Compound  Space group  Functional  Result
InGa2AlSb4  R3m, rhombohedral  LDA  volume of the conventional unit cell (hexagonal axes) 706.1 Å³; number of formula units Z 3
Pd3S  Cmcm, orthorhombic  PET-OMAD-S (machine-learned potential)  cell volume 242.2 Å³; number of formula units Z 4; volume per atom 15.14 Å³
MgRh2IrC  P4/mmm  r2SCAN  cell volume V (5 atoms) 66.20 Å³
gamma-TiCu  P4/nmm, tetragonal  r2SCAN  volume of the unit cell 56.59 Å³; number of formula units Z 2
Ba3C6F5  P3m1, trigonal  r2SCAN  unit cell volume 205.2 Å³; number of formula units Z 1; volume per atom 14.66 Å³
SiSe2  P6_222, hexagonal  LDA  unit cell volume (Z = 3) 273.9 Å³
YNi2P2  P-3m1, trigonal  r2SCAN+rVV10  cell volume V 77.47 Å³; number of formula units Z 1
CuAu-ordered InGaSb2  -  PBEsol  volume of the conventional unit cell 126.2 Å³; number of atoms in the cell 4; volume per atom 31.54 Å³
Zr2V3Ir  R-3m, rhombohedral  r2SCAN  unit cell volume (hexagonal axes, Z = 3) 297.1 Å³
Ni2AgAl3  Cmmm  MACE-MPA-0 (machine-learned potential)  cell volume V (12 atoms) 161.7 Å³; volume per atom 13.47 Å³
BeB2C2  P-3m1, trigonal  r2SCAN  unit-cell volume 39.45 Å³; number of formula units Z 1; volume per atom 7.890 Å³
MgAg2Al  P4/mmm, tetragonal  r2SCAN  unit cell volume (4 atoms) 67.88 Å³
Sn2Si3  R-3m, rhombohedral  PBEsol  volume of the conventional unit cell (hexagonal axes) 765.0 Å³; number of formula units Z 6
CaBe2Ge2  P4/nmm, tetragonal  PBE  unit-cell volume 161.2 Å³; number of formula units Z 2; volume per atom 16.12 Å³
In2BP3  Imm2, orthorhombic  rMS-RPBEl  unit cell volume (Z = 2) 246.1 Å³
Fe2CoNi  I4/mmm, tetragonal  PBEsol  cell volume V (8 atoms) 86.46 Å³
Cs2CdPbF6  Fm-3m  LDA  volume of the conventional unit cell (Z = 4) 755.7 Å³
PtAg2F  R-3m  r2SCAN  volume of the unit cell (hexagonal axes, Z = 3) 175.6 Å³
BaCu2GeS4  I-42m, tetragonal  r2SCAN  unit cell volume 343.2 Å³; number of formula units Z 2
Sc5GeS5  C2/m, monoclinic  r2SCAN+SOC  unit cell volume (Z = 2) 436.8 Å³
NiAuIn  F-43m, cubic  PET-OMat-S (machine-learned potential)  cell volume 224.0 Å³; number of atoms in the cell 12
LaPtNiGa  R3m, rhombohedral  PET-OMat-S (machine-learned potential)  unit cell volume (hexagonal axes, Z = 3) 240.0 Å³; volume per atom 20.00 Å³
Ta2AsPO10  P-4m2, tetragonal  PBEsol  volume of the unit cell (Z = 1) 172.5 Å³; volume per atom 12.32 Å³
CsI2Cl  R-3m, rhombohedral  r2SCAN0  unit cell volume (hexagonal axes) 536.9 Å³; number of formula units Z 3; volume per atom 44.74 Å³